Cu$_{2}$SbSe$_{3}$ (space group C2/m) by r2SCAN+rVV10 => EFG V$_{zz}$ (Sb) -4.47 ×10²¹ V/m², EFG asymmetry parameter η at the Sb site 0.42, unsigned quadrupole coupling constant (QCC) of Sb 58.7 MHz, highest nuclear quadrupole resonance frequency of antimony 17.0 MHz
HfTiN (space group Cmmm) by r2SCAN meta-GGA => L* 74, CIE a* 0.00, CIE 1976 b* coordinate 0.00, chroma C* 1
AuIn4 (space group I41/a) by DFT (PBEsol) => V/N 23.9 Å³/atom
La3Ni2Sn2 (space group Immm) by r2SCAN meta-GGA => reflectance at 450 nm 43 %, reflectance at 550 nm 47 %, reflectance at 633 nm 46 %, reflectance at 650 nm 47 %
Ca2MnBr6, Se substituting for Br (next to 2 Ca and 1 Mn) in a sheet, 1 in 18 by DFT (PBEsol) (remark: doubtful) => conduction band minimum below the vacuum level 5.40 eV
PaSbSe$_{4}$ (space group C2/m) by HSE06 hybrid DFT => computed E$_{gap}$ 1.52 eV
double perovskite Ba$_{2}$ZnMoO$_{6}$ by r2SCAN meta-GGA => formation energy from the elements -2.59 eV atom⁻¹
Ba$_{2}$TmNbO$_{6}$ (space group Fm$\bar{3}$m), Cs-on-Ba substitution, 1 in 8 by DFT (PBEsol) => mean density of states in a window of roughly ±0.4 eV centred on E$_{F}$ 0.622 states/eV per atom, spin polarization ratio near the Fermi energy -97.71 %, total spin magnetic moment of the cell 9 μB, maximum local spin moment 1.918 μB